First-principles data

r2SCAN+D4 predicts that BrSSc (No. 59) has a net spin moment of 0.00 Bohr magnetons per atom.